First-principles data

r²SCAN predicts that triclinic Zr3Y4O12 (P-1) has a mean phonon frequency ⟨ω⟩ for Y atoms of 195 cm^-1, a mean phonon frequency ⟨ω⟩ for Zr atoms of 225 cm^-1 and a mean phonon frequency ⟨ω⟩ for O atoms of 422 cm^-1.

r2SCAN+rVV10 predicts that TlY2CuSe4 (Cmcm) has a minimum copper–selenium bond distance d_min of 2.44 Å, a minimum yttrium–selenium bond distance d_min of 2.82 Å and a minimum thallium–selenium bond distance d_min of 3.19 Å.

r²SCAN predicts that orthorhombic Cu2Ir2La3Si4 (Immm) has a ratio of absorption cross-section to particle volume for a small sphere suspended in water at wavelengths of 400 to 700 nm of 16 μm²/μm³ and a ratio of absorption cross-section to particle volume for a small sphere suspended in water at wavelengths of 700 to 1350 nm of 6.1 μm²/μm³.

r2SCAN + SOC gives positive charge carriers (holes) in monoclinic Cs4Sb2O5 (Cm) a (S²σ/τ)_max at room temperature of 8.8 ×10¹⁰ W/(m K² s), a (S²σ/τ)_max at T = 600 K of 9.6 ×10¹⁰ W/(m K² s) and a (S²σ/τ)_max at T = 900 K of 8.2 ×10¹⁰ W/(m K² s).

r²SCAN gives Si(001) with a TiSi2 overlayer, with Pt segregation an interfacial energy γ of 1.04 J m⁻².

r²SCAN gives orthorhombic IrCoO4 (Cmmm) a mean combined spin moment of each Co atom and the polarization it induces of 1.87 μB.

r²SCAN predicts that orthorhombic CuPd6V2 (Fmmm) has a modulus of rigidity of 66.5 GPa, a Young's modulus of 177 GPa, a Poisson's coefficient ν of 0.33, a crystal density of 10.4 g/cm³, a bulk modulus (K) of 177 GPa and an AU of 0.82.

r²SCAN gives cubic Pt3BaGe3 (Pm-3n) an intensity reflection coefficient at 450 nm of 56 %, an intensity reflection coefficient at 550 nm of 58 %, an intensity reflection coefficient at 633 nm of 62 % and an intensity reflection coefficient at 650 nm of 65 %.

r2SCAN+rVV10 predicts that a LaPd3(111)/InSe(0001) (P-6m2) junction has a shortest interatomic distance across the interface of 2.42 Å and an interface dipole barrier of -1.18 eV.

r2SCANh predicts that Ga8Se3S5 (P1) has a calculated largest spacing between adjacent energy levels near the Fermi level of 2.243 eV and a calculated occupied-unoccupied gap of 2.243 eV.

r²SCAN predicts that a Ga dopant on a Be site in trigonal Be2LiNaP2 (P-3m1) (1-in-8 replacement) has a lattice parameter a of 3.681 Å, a lattice constant c of 8.129 Å, an average distance from the dopant site to its 3 nearest neighbors of 2.306 Å and a relative change in volume per atom of 2.493 %.

r²SCAN predicts that rhombohedral NiBaC (R-3m) has a crystal density of 5.70 g/cm³, an E_hull (compound itself excluded from the hull) of 65 meV/atom, an E_coh of 4.83 eV per atom and a D(EF) of 0.55 per eV per atom.

r²SCAN predicts that CaSc2Pd9 (R-3m) has a spectral width of the hyperbolic regime of 0.00 eV and a mean interband ε″ (800–2500 nm) of 44.

optPBE-vdW gives trigonal PdCoSrO6 (P-31m) ([0001] axis strained uniaxially by +2%) (remark: doubtful: a missing or small moment may come from starting with too little spin, or none) a magnetization M of 0.22 μ_B/atom.

BEEF-vdW predicts that a Cd dopant on an Au site in tetragonal Au2NiSc3 (P4/mmm) (1-in-8 replacement) has a mean density of states in a window of roughly ±0.4 eV centred on EF of 0.855 states/eV per atom.

r2SCAN+rVV10 with HSE06 band edges predicts that ZnPdF6(01-12)/TaVO5(100) has an Ev(film) - Ev(substrate) of -1.49 eV and an Ec(film) - Ec(substrate) of -1.08 eV.

r²SCAN predicts that tetragonal Ti2Pr2O5S2 (I4/mmm) has a mean phonon frequency ⟨ω⟩ for Pr atoms of 141 cm^-1, a mean phonon frequency ⟨ω⟩ for Ti atoms of 295 cm^-1, a mean phonon frequency ⟨ω⟩ for O atoms of 390 cm^-1 and a mean phonon frequency ⟨ω⟩ for S atoms of 251 cm^-1.

r²SCAN predicts that tetragonal Pd2Mg4Ba (P4_2/mnm) has a modulus of rigidity of 23.7 GPa, a Young's modulus of 61.5 GPa, a Poisson's coefficient ν of 0.30, a crystal density of 4.65 g/cm³, a bulk modulus (K) of 50.9 GPa and an AU of 0.37.

r²SCAN gives orthorhombic CsPbBr3 (Pnma) (-0.8% uniaxial strain along [010]) a median energy of optical transitions of 6.390 eV, a strain energy per atom of 0.168 meV/atom and a uniaxial stress (+ tensile, − compressive) of -0.154 GPa.

r2SCAN+rVV10 gives monoclinic PdSb2S4 (P2_1/c) a formation energy per atom of -0.36 eV per atom.

r²SCAN predicts that tetragonal GaSbO4 (I4_1md) (temperature: 300 K) has a lattice thermal conductivity κL in the a direction of 24 W m-1 K-1, a LTC along the b-axis of 24 W m-1 K-1 and a lattice thermal conductivity along the c axis of 28 W m-1 K-1.

r²SCAN predicts that rhombohedral GaIr2Y4 (R-3m) has a Re εr at 633 nm wavelength of 0.33 and an imaginary part of the dielectric function at 633 nm of 11.

r²SCAN predicts that Pd2AuGa2 (P4/mbm) has an average QTAIM atomic volume of Pd of 16.7 Å^3, an average QTAIM atomic volume of Au of 19.9 Å^3 and an average QTAIM atomic volume of Ga of 11.8 Å^3.

r²SCAN gives monoclinic Ru2Gd5O12 (C2/m) an electron DOS effective mass of 7.5 m_0, a 300 K effective density of conduction-band states NC of 5.2e+20 cm⁻³, a gap to the next-higher conduction band in the same spin channel of 0.04 eV, a mh of 3.8 m_0, a hole DOS mass mdh of 6.3 m_0 and an effective DOS Nv (T = 300 K) of 3.9e+20 cm⁻³.

r²SCAN gives hexagonal TiS (P-6m2) an αa (300 K) of 8.8 ×10⁻⁶ K⁻¹, an αb (300 K) of 8.8 ×10⁻⁶ K⁻¹ and a linear thermal expansion coefficient along the c axis at room temperature of 8.0 ×10⁻⁶ K⁻¹.

r²SCAN gives a self-trapped electron in Ca2B6O11 (P21/c) an EST of 1.54 eV, a depth of the level below the bottom of the conduction band of 4.08 eV and an energy cost of the lattice distortion of 2.54 eV.

r2SCAN+rVV10 with HSE06 band edges predicts that I4/m Nb21S8(110) on Pnma SrH2(001) (remark: this method failed a lab check: a barrier's change between two metals on one substrate) has an n-SBH of 1.09 eV and a p-SBH of 3.12 eV.

r2SCAN+rVV10 predicts that tetragonal Ru2SrBaSi2 (P4mm) has a formation energy per atom of -0.61 eV per atom.

r2SCAN+rVV10 gives SiTe (R3m) a modulus of rigidity of 39 GPa and a Young's modulus of 91 GPa.

r²SCAN predicts that NaAlPH (P3m1) has a magnetization M of 0.00 μ_B/atom.

PET-MAD-S 1.6 (machine-learned potential) gives the (11-20) surface of trigonal TaZr2SiC4 (P3m1) (slab thickness = 5.1 Å) a specific surface energy of 1.86 J m⁻².

a dielectric-dependent hybrid + SOC gives SrTiO3/Ba0.5Sr0.5GeO3 on SrTiO3(001) (remark: this method failed a lab check: barrier for electrons) an Ec(second layer) - Ec(first layer) of -2.069 eV.